crystal	symmetry	functional	result
SnIrCa	No. 189	r²SCAN	conventional cell volume 192.5 Å³; number of atoms in the cell 9
rock-salt ScN	Fm-3m	PBE	conventional cell volume 91.85 Å³; number of atoms in the cell 8
tetragonal perovskite TiBaO3	-	PBEsol	conventional cell volume (Z = 1) 63.78 Å³
InB2	P6/mmm	HSE06	conventional cell volume (3 atoms) 34.55 Å³; volume per atom 11.52 Å³
Sn2CuK3Si2	No. 59	HSE06	conventional cell volume (16 atoms) 528.3 Å³
Ga3Ru2	No. 139	r²SCAN	conventional cell volume 137.8 Å³; number of atoms in the cell 10; volume per atom 13.78 Å³
rock-salt SnSe	Fm-3m	Hartree-Fock+SOC	conventional cell volume (Z = 4) 253.7 Å³; volume per atom 31.71 Å³
B2 ZnAu	No. 221	SevenNet-0 (machine-learned potential)	conventional cell volume (Z = 1) 32.76 Å³
Ru3W	No. 59	MACE-MPA-0 (machine-learned potential)	conventional cell volume 115.8 Å³; number of formula units Z 2
Al4CdSb4S	No. 160	HSE06	conventional cell volume (hexagonal axes) 859.2 Å³; number of formula units Z 3; volume per atom 28.64 Å³
AgKRbH3	No. 11	r²SCAN	conventional cell volume 279.1 Å³; number of atoms in the cell 12; volume per atom 23.26 Å³
MgNa2Br2Cl2	No. 139	HSE06	conventional cell volume 369.1 Å³; number of formula units Z 2; volume per atom 26.36 Å³
Cs4K3RbHg4Te4	P222	MACE-MPA-0 (machine-learned potential)	conventional cell volume (16 atoms) 670.4 Å³; volume per atom 41.90 Å³
CuGaInO4	No. 160	PBEsol	conventional cell volume (hexagonal axes) 242.0 Å³; number of atoms in the cell 21
Cs2Na2P2Se6	C2/m	r2SCAN+rVV10	conventional cell volume 787.7 Å³; number of atoms in the cell 24; volume per atom 32.82 Å³
ZnNaBO3	No. 15	SevenNet-l3i5+D3(BJ) (machine-learned potential)	conventional cell volume 244.9 Å³; number of formula units Z 4